Calculated properties

According to DFT-r2SCAN, type-I clathrate Ba4Si23 has an elastic shear modulus of 43.4 GPa, a Young modulus of 111 GPa, a Poisson's ratio (μ) of 0.27, a mass per unit volume of 3.58 g/cm³, a hydrostatic bulk modulus of 81.2 GPa and an A_U of 0.06. Measurements on it find a bulk modulus of 93 GPa (clathrate, 298 K, XRD).
According to HSE06 + SOC, hole carriers in monoclinic NaBS2O8 in P2/c (remark: The holes are so heavy that they may hop rather than move in bands, which the calculation assumes) has a highest power factor normalised by the relaxation time at 300 K of 4.9 ×10¹⁰ W/(m K² s), a highest power factor normalised by the relaxation time at 600 K of 7.0 ×10¹⁰ W/(m K² s) and a highest power factor normalised by the relaxation time at 900 K of 7.8 ×10¹⁰ W/(m K² s).